{"formula": "Li3UN3", "sg": "I4mm", "xc": "r2SCAN meta-GGA", "density [g/cm^3]": 5.89, "signed distance to the hull of all other phases (positive above) [meV per atom]": 194, "atomisation energy per atom [eV atom⁻¹]": 4.47}